Simulation summary

MoRh (space group #123) by MN12-SX → electronic density of states near the Fermi level (within about 0.2 eV) 0.357 states/eV per atom, average band velocity magnitude at EF 10.10 10⁵ m/s
CuRhAl4 (space group #65) by LAK → electronic density of states near the Fermi level (within about 0.2 eV) 0.119 states/eV per atom
CdV2S6 (space group C2/m) by rev-vdW-DF2 (remark: doubtful) → electronic density of states near the Fermi level (within about 0.2 eV) 0.432 states/eV per atom
EuAs2O4I (space group #123) by PBEsol+U+SOC → electronic density of states near the Fermi level (within about 0.2 eV) 0.165 states/eV per atom, largest single-site spin moment (m_max) 5.922 Bohr magnetons, maximum absolute local orbital moment 0.690 Bohr magnetons
CuZn2Ge (space group #194) by r²SCAN → electronic density of states near the Fermi level (within about 0.2 eV) 0.312 states/eV per atom
CdEr3N (space group #221) by PBEsol → electronic density of states near the Fermi level (within about 0.2 eV) 3.196 states/eV per atom, near-EF spin polarization -66.79 %, largest single-site spin moment (m_max) 2.493 Bohr magnetons
MgPd8 (space group #139) by LDA → electronic density of states near the Fermi level (within about 0.2 eV) 1.248 states/eV per atom
AgIn (space group #141) by r²SCAN → electronic density of states near the Fermi level (within about 0.2 eV) 0.326 states/eV per atom, average band velocity magnitude at EF 11.69 10⁵ m/s, direction-averaged Drude plasma frequency 8.532 eV, Drude ħω_p (ab-plane component) 8.546 eV, free-carrier plasma energy in the c direction 8.505 eV, ρ × λ (directional average) 8.961 10⁻¹⁶ Ω m²
MgCu2SnSe4 (space group P-42m) by LDA → electronic density of states near the Fermi level (within about 0.2 eV) 0.122 states/eV per atom
titanium monosilicide (space group #63) by r²SCAN → electronic density of states near the Fermi level (within about 0.2 eV) 0.360 states/eV per atom, average band velocity magnitude at EF 3.450 10⁵ m/s
VGa (space group #63), (001) in-plane biaxial strain of +0.75% by r²SCAN+SOC → electronic density of states near the Fermi level (within about 0.2 eV) 0.489 states/eV per atom, average band velocity magnitude at EF 2.952 10⁵ m/s, total energy per atom referenced to zero strain 1.063 meV per atom, mean in-plane stress σ∥ (positive = tensile) 1.566 GPa
Ti3Co2Cu (space group #123), (001)-plane biaxial strain: +3%, cell clamped out of plane by PBEsol → electronic density of states near the Fermi level (within about 0.2 eV) 1.196 states/eV per atom, near-EF spin polarization 0.29 %, largest single-site spin moment (m_max) 0.493 Bohr magnetons, total energy per atom referenced to zero strain 26.10 meV per atom, mean in-plane stress σ∥ (positive = tensile) 9.995 GPa